First-principles data

## rhombohedral CaBi2Te4 in R-3m, #166
r²SCAN+rVV10 results
remark: without LO-TO splitting
top optical phonon: 200 cm⁻¹

## monoclinic Sr2CaSnSe4 in P2/m, #10, 300 K
r²SCAN+rVV10 results
frequency below which heat is carried (50%): 47 cm-1
frequency below which heat is carried (90%): 124 cm-1

## hexagonal Y2RhSi3 in P6/mmm, #191
r²SCAN results
mean Bader charge (Y): 1.74 e
mean Bader charge (Rh): -1.55 e
mean Bader charge (Si): -0.64 e

## cubic BaRaCaWO6 in F-43m, #216
r²SCAN+D3(BJ) results
remark: without LO-TO splitting
top optical phonon: 834 cm⁻¹

## trigonal Ta2Si3C5 in P3m1, #156, -2.25% axial strain in the [0001] direction
r²SCAN results
density of states within about 0.2 eV of the Fermi level: 0.262 states/eV per atom
energy relative to the unstrained cell: 6.738 meV/atom
uniaxial stress, positive in tension: -8.124 GPa

## C15 SrPt2 (100) surface
r²SCAN+rVV10 results
surface energy: 1.5 J/m²

## orthorhombic GaAl4As4Sb in Imm2, #44
r²SCAN results
volume: 24 Å³ per atom

## cristobalite-like GeSe2 in I-42d, #122, electron carriers
r²SCAN + spin-orbit coupling results
Seebeck coefficient at 900 K (doping 1e+18 per cm³): -663 μV/K
Seebeck coefficient at 900 K (doping 1e+19 per cm³): -465 μV/K
Seebeck coefficient at 900 K (doping 1e+20 per cm³): -273 μV/K
Seebeck coefficient at 900 K (doping 1e+21 per cm³): -128 μV/K

## CoPt3 in R-3m
r²SCAN results
resistivity times mean free path along worst axis: 15.9 ×10⁻¹⁶ Ω m²
spin polarisation of current: 5 %

## tetragonal TiMoZn4 in P4/mmm, #123
HSE results
remark: without LO-TO splitting
top optical phonon: 234 cm⁻¹

## monoclinic Mg2TeS in Cm, #8
DFT-LDA results
volume: 27 Å³ per atom

## MgB9N in R-3m
AMSET (on r²SCAN's bands) results
mobility of electrons in the photodiode: 49.2 cm²/(V s)
mobility of holes in the photodiode: 21.1 cm²/(V s)

## cubic RhAsS in P213, #198, 600 K
r²SCAN results
frequency below which heat is carried (50%): 89 cm-1
frequency below which heat is carried (90%): 147 cm-1

## orthorhombic La2Mg4IrPd in Amm2, #38
r²SCAN results
states at the Fermi level per eV per atom of its element (La 5d): 1.00
states at the Fermi level per eV per atom of its element (La 4f): 0.13
states at the Fermi level per eV per atom of its element (Ir 5d): 0.37
states at the Fermi level per eV per atom of its element (Pd 4d): 0.10

## orthorhombic Ti2GeSi3 in Pmmn, #59
r²SCAN results
phonon-limited resistivity at 300 K along the best direction: 14.04 μΩ cm

## Ba3B2N4 in P212121, at 300 K
r²SCAN results
lattice thermal conductivity within one 100 nm grain (a): 1.1 W/(m K)
lattice thermal conductivity within one 100 nm grain (b): 0.87 W/(m K)
lattice thermal conductivity within one 100 nm grain (c): 0.79 W/(m K)

## orthorhombic TmNiGe3 in Cmmm, #65
r²SCAN results
states at the Fermi level: 0.24 per eV per atom

## orthorhombic MgZn2S3 in Cmc21, #36
HSE results
theoretical least direct gap: 3.83 eV

## TaTe4 in P4/mcc, +1.6% uniaxial strain along [001], other dimensions held
optB88-vdW results
energy relative to the unstrained cell: 2.427 meV/atom
uniaxial stress, positive in tension: 1.542 GPa

## orthorhombic RbOH·H2O in Cmc21, #36, electron carriers
r²SCAN + spin-orbit coupling results
Seebeck coefficient at 900 K (doping 1e+18 per cm³): -534 μV/K
Seebeck coefficient at 900 K (doping 1e+19 per cm³): -338 μV/K
Seebeck coefficient at 900 K (doping 1e+20 per cm³): -156 μV/K

## VSbF5 in C2/c
r²SCAN+U results
bulk modulus: 39 GPa

## K2Pu2ZrSe6 in C2/m
r²SCAN+rVV10 results
site moments (Pu): 4.80 μB
site moments (Zr): 0.05 μB

## rhombohedral Fe3SnGe in R-3m, #166
r²SCAN results
density: 7.79 g/cm³
energy above competing phases: 66 meV/atom
cohesive energy: 4.22 eV/atom
states at Fermi level: 0.62 per eV per atom

## monoclinic La8AuGa2 in C2/m, #12
r²SCAN results
elastic constant (C46): -0.1 GPa